With r2SCAN, we obtain for CdHfF6 (Fm-3m, #225) an E_f of -3.5 eV/atom.